monoclinic NbCu3O4 in P2/c by r²SCAN => volume 12.8 Å³/atom